crystal	space group	theory	result
TaPb4Se2	P3m1	r2SCAN+rVV10	unit cell volume 187.7 Å³; number of formula units Z 1; volume per atom 26.81 Å³
Mg2Sr	I41/amd, No. 141	PBEsol+U	volume of the conventional unit cell 365.7 Å³; number of formula units Z 4; volume per atom 30.47 Å³